Q: What does rev-vdW-DF2 give for TiPt2Ga (space group P63/mmc)?
A: The cell volume V is 128.9 Å³ and the number of formula units Z is 2.

Task: estimate the r2SCAN result for Fe2RhAu (space group I4/mmm).
Answer: unit cell volume (8 atoms) 112.1 Å³